Computed values

Within HSE06+D3, a sheet of ZrSn2S6 [P-31m] (3 layers) is found to have a cleaving energy of 0.22 J/m^2.

A free-standing 2D crystal of TaMo<sub>2</sub>Se<sub>6</sub> [Cm, No. 8] (1 layer) was studied in r²SCAN+D3(BJ), where its cleaving energy equals 0.49 J/m^2.

A sheet of CdCl2 [R-3m] (1 layer) was studied in LDA, where its cleaving energy equals 0.22 J/m^2.

Within r²SCAN+D3(BJ), a free-standing 2D crystal of Sn<sub>3</sub>S<sub>3</sub>Se<sub>2</sub>Te [Cm, No. 8] (2 layers) is found to have a cleaving energy of 0.31 J/m^2.

A free-standing 2D crystal of ε-indium monoselenide (1 layer) was studied in r²SCAN+D3(BJ), where its cleaving energy equals 0.25 J/m^2.

A free-standing 2D crystal of vanadium oxydibromide [Immm, No. 71] (1 layer) was studied in r²SCAN+D3(BJ), where its cleaving energy equals 0.27 J/m^2.

A sheet of WMoSSe3 [P21/m] (2 layers) was studied in r²SCAN+D3(BJ), where its cleaving energy equals 0.49 J/m^2.

A sheet of Bi2SSe2 [R3m] (2 layers) was studied in HSE06+D3, where its cleaving energy equals 0.24 J/m^2.

A sheet of Ge2SeTe [Pmc21] (4 layers) was studied in r²SCAN+rVV10 (remark: doubtful: the cells may differ in a second way, such as a distortion that only some of them made, so their differences needn't come from the stated change), where its cleaving energy equals 0.64 J/m^2.

A free-standing 2D crystal of BiTe<sub>2</sub>Br<sub>4</sub> [P-1, No. 2] (2 layers) was studied in rVV10, where its cleaving energy equals 0.36 J/m^2.

A free-standing 2D crystal of NbWSnS<sub>6</sub> [Cm, No. 8] (1 layer) was studied in r²SCAN+D3(BJ)-ATM, where its cleaving energy equals 0.30 J/m^2.

Within rVV10, a free-standing 2D crystal of boron monoselenide [R3m, No. 160] (1 layer) is found to have a cleaving energy of 0.36 J/m^2.

A free-standing 2D crystal of VTeSe<sub>4</sub> [C2/m, No. 12] (3 layers) was studied in rVV10, where its cleaving energy equals 0.42 J/m^2.

Within r²SCAN+D3(BJ), a free-standing 2D crystal of WMoS<sub>2</sub>Se<sub>2</sub> [Pmc2<sub>1</sub>, No. 26] (2 layers) is found to have a cleaving energy of 0.45 J/m^2.

A sheet of Pt2Se3Te [Pm] (2 layers) was studied in r²SCAN+D3(BJ), where its cleaving energy equals 0.50 J/m^2.

A free-standing 2D crystal of Bi<sub>2</sub>S<sub>2</sub>Se [R-3m, No. 166] (1 layer) was studied in MACE-MPA-0+D3(BJ) (machine-learned potential), where its cleaving energy equals 0.32 J/m^2.